Crystal, Symmetry, Case, Functional, Electron work function [eV]
CaPdCuGa, R3m, "(11-20) surface, 17.1 Å film", r2SCAN meta-GGA, 3.9
Ir₃Si₇(2 1 1), Im-3m, "top layer half a plane of Si, then 2 Si", r2SCAN meta-GGA, 4.7
Ba3Ge2N2, P21/m, (11-1) surface, r2SCAN meta-GGA, 1.8
Nb2CuSi2, Immm, (110) surface, r2SCAN meta-GGA, 4.5